Simulation summary

We ran MACE-MPA-0 (machine-learned potential) on AlHgCuTe<sub>3</sub> in #8 and found that its unit-cell volume (12 atoms) is 373.2 Å³ and its volume per atom is 31.10 Å³.
We ran r2SCAN on WTaCN in #187 and found that its cell volume V is 85.44 Å³, its number of atoms in the cell is 8 and its volume per atom is 10.68 Å³.
We ran PBEsol on PtPd<sub>2</sub>Nb in #139 and found that its cell volume V (8 atoms) is 120.9 Å³.
When MgHg<sub>2</sub>STe<sub>2</sub> in #119 is calculated with GAM, the conventional cell volume is 410.8 Å³ and the number of formula units Z is 2.
We ran PBE on ZnTmCsTe<sub>3</sub> in #63 and found that its unit cell volume is 888.2 Å³ and its number of formula units Z is 4.
We ran r²SCAN+U+rVV10 on CsCoBr3 in P63/mmc and found that its cell volume V (10 atoms) is 305.0 Å³.
We ran PBEsol+D3 on Al<sub>5</sub>InAs<sub>6</sub> in #157 and found that its conventional cell volume (Z = 1) is 284.8 Å³.
When Al<sub>3</sub>Ga<sub>3</sub>Nb<sub>2</sub> in #115 is calculated with r2SCAN, the unit cell volume is 124.5 Å³, the number of formula units Z is 1 and the volume per atom is 15.56 Å³.
We ran PBEsol+D3 on Sb4Se3Te3 in C2/m and found that its volume of the unit cell is 580.1 Å³, its number of atoms in the cell is 20 and its volume per atom is 29.00 Å³.
When YLaO<sub>3</sub> in #10 is calculated with GAM, the volume of the conventional unit cell is 156.6 Å³ and the number of atoms in the cell is 10.
We ran rVV10 on Ca<sub>4</sub>O<sub>4</sub>BrCl<sub>3</sub> in #8 and found that its unit cell volume is 484.8 Å³, its number of atoms in the cell is 24 and its volume per atom is 20.20 Å³.
When Ga3AlN3As in P3m1 is calculated with PBEsol, the volume of the conventional unit cell is 217.6 Å³, the number of formula units Z is 2 and the volume per atom is 13.60 Å³.
We ran r2SCAN on CsCl-type RuSi and found that its unit-cell volume is 24.80 Å³ and its number of atoms in the cell is 2.
When FeMnGe<sub>2</sub> in #4 is calculated with r2SCAN, the unit cell volume is 108.8 Å³ and the number of atoms in the cell is 8.
When Pd<sub>7</sub>NiFe in #42 is calculated with HSE06, the unit-cell volume (Z = 4) is 520.0 Å³ and the volume per atom is 14.45 Å³.
We ran r2SCAN on AuAgY<sub>2</sub>Ca<sub>2</sub>Se<sub>2</sub>Te<sub>4</sub> in #38 and found that its cell volume is 661.8 Å³ and its number of formula units Z is 2.